When Pt7 Sn1 (space group Fm-3m, no. 225) is calculated with r2SCAN meta-GGA, the G is 48.7 GPa, the E is 137 GPa, the Poisson's ratio σ is 0.41, the ρ is 19.5 g/cm^3, the K is 244 GPa and the elastic anisotropy index Aᵁ is 0.07.
We ran r2SCAN meta-GGA on NaLiSe (space group P4/nmm) and found that its unit cell dimension a is 4.189 angstrom, its c is 6.792 angstrom, its ρ is 3.035 g/cm^3 and its average nearest-neighbour interatomic distance is 2.689 angstrom.
When Ba1 O6 Si2 Sn1 (space group Cmcm, no. 63) is calculated with r2SCAN meta-GGA, the constant-volume specific heat capacity at 298 K is 0.429 kJ/(kg K).
When Ag4 La1 Sc5 (space group P4/mmm, no. 123) is calculated with r2SCAN meta-GGA, the plasma energy is 4.03 eV, the RMS Fermi velocity is 4.02 ×10⁵ m/s, the ρλ is 12.8 ×10⁻¹⁶ Ω m², the minimum plasma frequency is 2.61 eV, the max. plasma freq. is 4.57 eV and the resistivity scaling figure of merit ρλ for the best axis is 10.1 ×10⁻¹⁶ Ω m².
We ran HSE06+D3 on a nanosheet of Se4 Sn1 Zr1 (space group P21/m, no. 11) (N = 2 layers) and found that its cleavage energy is 0.22 J/m^2.
We ran r²SCAN + SOC on holes in PbSe2 (space group Pa-3) (remark: The undoped crystal's own electrons and holes change the coefficient by 10 μV/K or more up to 10¹⁸ per cm³ at 300 K, up to 10¹⁹ at 600 K and up to 10¹⁹ at 900 K, and the second set's often at heavier doping and lower temperature too. Those values hang on the gap, and on giving electrons and holes the same relaxation time. r2SCAN usually makes a gap too narrow. HSE06 gives these bands a gap of 0.32 eV) and found that its thermopower at 300 K for a doping level of 1e+18 cm⁻³ is 298 μV/K, its thermopower at 300 K for a doping level of 1e+19 cm⁻³ is 151 μV/K and its thermopower at 300 K for a doping level of 1e+20 cm⁻³ is 55 μV/K.
When I-42d CuGaSe2(110) on P-4m2 InGaP2(112) [zincblende (110)], fit 2 is calculated with r²SCAN+rVV10 (remark: not checked against measurements), the valence band offset Ev(film) − Ev(substrate) is 0.43 eV and the conduction band offset Ec(film) − Ec(substrate) is -0.38 eV.
We ran r2SCAN meta-GGA on N2 S1 Zr2 (space group P63/mmc, no. 194) (at a temperature of 600 K) and found that its size of cubic forces relative to harmonic forces in per cent for classical thermal motion is 18, its percentage contribution of four-phonon processes to the scattering of heat-carrying phonons is 6 and its percentage contribution of tunneling to thermal conductivity is 2.
When Ni1 Pd2 Ti1 (space group P4/mmm, no. 123) is calculated with r2SCAN meta-GGA, the plasma energy is 2.63 eV, the RMS Fermi velocity is 3.77 ×10⁵ m/s, the ρλ is 33.6 ×10⁻¹⁶ Ω m², the minimum plasma frequency is 2.59 eV, the max. plasma freq. is 2.65 eV and the resistivity scaling figure of merit ρλ for the best axis is 33.1 ×10⁻¹⁶ Ω m².
When Cs6Ni5F16 (space group Cmce) is calculated with HSE06 hybrid DFT, the computed energy band gap is 6.20 eV.
When Cu substituting for Ni in YNiSi (space group I41md) (1 in 10) is calculated with AM05 (remark: doubtful: it includes the strain energy of another functional's geometry), the substitution energy is 0.47 eV.
We ran DFT (PBEsol) on Hg1 N2 (space group C2/m, no. 12) and found that its E_form is 0.10 eV atom⁻¹.
We ran r2SCAN meta-GGA on ScCoIr2B2 (space group Cccm) (+2% biaxial strain in the (010) plane, other dimensions held) and found that its lowest Γ-point phonon frequency excluding acoustic modes (imaginary reported as negative) is 14.96 1/cm.
We ran r2SCAN meta-GGA on B2 Hf2 Ti1 (space group Immm, no. 71) and found that its imaginary part of the dielectric constant due to interband transitions at 0.5 eV is 61, its imaginary part of the dielectric constant due to interband transitions at 0.75 eV is 43, its imaginary part of the dielectric constant due to interband transitions at 1 eV is 36, its imaginary part of the dielectric constant due to interband transitions at 1.25 eV is 29, its imaginary part of the dielectric constant due to interband transitions at 1.5 eV is 24 and its imaginary part of the dielectric constant due to interband transitions at 2 eV is 19.
When S3 Sc1 Y1 (space group Pnma, no. 62) is calculated with r2SCAN meta-GGA, the largest ωLO among the polar modes is 408 1/cm.
We ran r²SCAN+DMFT at 600 K with a fixed double counting on Co1 Fe3 N1 (space group P4/mmm, no. 123) (double counting: fixed, bands: r2scan, kelvin: 600) and found that its magnetic-ion contribution to the states at the poorer edge of the DMFT gap (0 if there is no gap or a wide band sets it) is 0.00 % and its mean persistent Fe moment (DMFT) is 1.90 Bohr magnetons.
We ran r²SCAN with HSE06 band edges on a nitrogen-for-oxygen substitution in H-type lanthanum pyrosilicate (site multiplicity 2, Wyckoff letter i, coordinates 0.3, 0.9, 0.98) and found that its (+2/+3) thermodynamic transition level above the valence band edge is 1.19 eV, its (+2/+3) thermodynamic transition level below the conduction band edge is 5.65 eV, its (−1/0) thermodynamic transition level above the valence band edge is 2.18 eV and its (−1/0) thermodynamic transition level below the conduction band edge is 4.66 eV.
When CuCr2PuO8 (space group Cmmm) is calculated with HSE06 hybrid DFT, the computed energy band gap is 0.82 eV.
We ran r²SCAN+U on Ac2CuO4 (space group I4/mmm) and found that its magnitude of the Cu spin magnetic moment with spin-orbit coupling is 0.60 Bohr magnetons.
We ran r2SCAN meta-GGA on CrMnSb2 (space group P-3m1) and found that its computed energy band gap is 0.00 eV.
When Pt2RhGe (space group P4/mmm) is calculated with r2SCAN meta-GGA, the lightness (L*) is 84, the colour parameter a* is -2, the CIE b* is 2 and the CIELAB chroma C* is 3.
We ran r²SCAN with HSE06 band edges on CdSe(10-10) covered by Gd (remark: this method failed a lab check: a barrier's change between two contacts on one III–V crystal; this method failed a lab check: a barrier's change between two nitrides or other such compounds on Si or Ge; 4f levels left out) and found that its φBn is -0.454 eV and its φBp is 1.87 eV.
We ran r²SCAN+rVV10 on La3 S1 Se2 (space group P-3m1, no. 164) and found that its ε′(633 nm) is -2.1 and its ε″(633 nm) is 2.3.
When a lanthanum-for-strontium substitution in In1 O6 Rh1 Sr3 (space group R-3c, no. 167) is calculated with r²SCAN with HSE06 band edges (remark: further charges may be stable), the zero-phonon energy for hole capture at a centre of charge 0 is 2.43 eV, the Franck–Condon relaxation energy on hole trapping by the 0 charge state is 1.20 eV, the average phonon energy for hole capture in charge state 0 is 54 meV, the Huang–Rhys factor S (lower bound, hole capture, q = 0) is 22.5, the classical barrier for nonradiative hole capture in charge state 0 is 0.31 eV and the peak emission energy Eem for hole capture at charge 0 (if radiative) is 1.22 eV.
We ran r²SCAN+rVV10 with HSE06 band edges on a vacant tellurium site in Mg3 Se1 Te2 (space group Cc, no. 9) (site 4a: 0.39 0.25 0.64) (remark: further charges may be stable) and found that its (0/+2) thermodynamic transition level above the valence band edge is 1.63 eV, its (0/+2) thermodynamic transition level below the conduction band edge is 1.57 eV, its (−1/0) thermodynamic transition level above the valence band edge is 2.94 eV and its (−1/0) thermodynamic transition level below the conduction band edge is 0.27 eV.
When NaCl (Fm-3m) is measured, the formation enthalpy is -410.9 kJ/mol (rock salt (B1), 298 K). We ran r²SCAN+rVV10 on halite (common salt) and found that its E_form is -2.15 eV atom⁻¹.
When Ge1 O6 Y2 Zn1 (space group R-3, no. 148) is calculated with PET-OMat-S (machine-learned potential), the bulk modulus B0 is 124 GPa.
When Au1 Ba6 Ir1 Pt2 (space group R3, no. 146) is calculated with r2SCAN meta-GGA, the total spin magnetization with SOC is 0.47 μB per formula unit.
When a neutral strontium interstitial in Br6 Cs2 Mn1 Sr1 (space group P-3m1, no. 164) (30-atom supercell) is calculated with DD-r²SCANH (remark: doubtful), the computed maximum gap around the Fermi energy is 3.330 eV.
We ran r²SCAN+rVV10 on As1 Cs3 Se4 (space group Pnma, no. 62) and found that its cesium 5p occupation number per atom is 6.0, its cesium 5p band centre (filled states only, valence band top at zero) is -7.73 eV, its arsenic 4s occupation number per atom is 1.5, its arsenic 4s band centre (filled states only, valence band top at zero) is -12.07 eV, its arsenic 4p occupation number per atom is 2.9 and its selenium 4p occupation number per atom is 4.8.
When a vacant silver site in wurtz-stannite AgCd2GaS4 (at the chemical potential limit most favorable to the defect) is calculated with r²SCAN with HSE06 band edges (remark: further charges may be stable), the midgap formation energy is 0.48 eV.
We ran HSE06 hybrid DFT on fluorite-type iron disilicide ((001) plane strained biaxially by +2.4%) and found that its lowest Γ-point phonon frequency excluding acoustic modes (imaginary reported as negative) is 260.1 1/cm.